r2SCAN run on Mn2Au3 (space group I4/mmm, tetragonal) finished: calculated band-gap energy = 0.00 eV
r2SCAN-L run on NiS2 (space group R-3m, rhombohedral) finished: calculated band-gap energy = 0.00 eV [expt.: NiS2 (vaesite, Pa-3): band gap 0.3 eV (300 K, approximate value)]
HSE06 run on RaCu2S2 (space group I4/mmm, tetragonal) finished: calculated band-gap energy = 1.67 eV
r2SCAN run on Ba6Au2Al (space group Fmmm, orthorhombic), (100) slab, 8.5 Å film finished: calculated band-gap energy = 0.00 eV